Calculated properties

## LuTlPo2 (R-3m)
hybrid DFT (HSE06) results
unit cell volume (hexagonal axes): 435.3 Å³
number of atoms in the cell: 12
volume per atom: 36.28 Å³

## YVB4 (yttrium vanadium boride) (P6/mmm)
SCAN results
volume of the conventional unit cell (Z = 1): 57.56 Å³